DFT results

RhZnKF6 [Imma] by r2SCAN shifted to the HSE06 gap → photon energy at which the direct absorption coefficient reaches 1 μm⁻¹ 3.96 eV, calculated energy difference ΔE (absorption onset minus band gap) 0.27 eV, photon energy at which the direct absorption coefficient reaches 10 μm⁻¹ 4.32 eV, optical absorption coefficient for vertical transitions at a wavelength of 589 nm 0.00 per μm, ideal PCE at 0.5 μm absorber thickness (direct transitions only) 0.0 %
Mn6YSi6 [P6/mmm] by r²SCAN (remark: metallic, and in good metals electrons carry most of the heat) → Pugh ratio (K/G) 1.30, longitudinal wave speed cL 7.53 km/s, speed of sound (transverse waves) 4.64 km/s, average acoustic velocity 5.12 km/s, Debye characteristic temperature 641 K, minimum lattice thermal conductivity 1.7 W/(m K)
amorphous Si-B-Ca-O (cation ratio Si:B:Ca = 51:27:22) by r2SCAN+rVV10 (remark: a learned potential made the glass) → high-frequency dielectric constant 2.41, static permittivity εs 5.82
C14H17Cl3CuN2O2 [P-1] by r2SCAN+rVV10 → calculated minimum direct band gap 1.38 eV
Mg3ZnO4 [R-3m], +1.6% uniaxial strain along [1-100] by sX-LDA → calculated Eg 5.01 eV
beta-nickel monoaluminide by vdW-DF2 → ΔHf -0.63 eV/atom; vs expt.: formation enthalpy -118 kJ/mol, or -0.611 eV/atom
Ga4ZrSc2 [Immm] by r²SCAN → Sc 3d electron count per atom (filled states) 1.8, centre of gravity of the occupied Sc 3d states with respect to the Fermi energy -1.46 eV, Zr 4d electron count per atom (filled states) 3.0, centre of gravity of the occupied Zr 4d states with respect to the Fermi energy -1.71 eV, Ga 4s electron count per atom (filled states) 1.0, centre of gravity of the occupied Ga 4s states with respect to the Fermi energy -7.02 eV
Mo6Sc2CuBiO24 [P21] by r²SCAN (remark: the magnetic order is undecided) → highest magnetic moment on any atom 1.07 Bohr magnetons, net magnetization 0.04 T, energy advantage of parallel spin alignment over the best alternative arrangement 0.0 meV per magnetic atom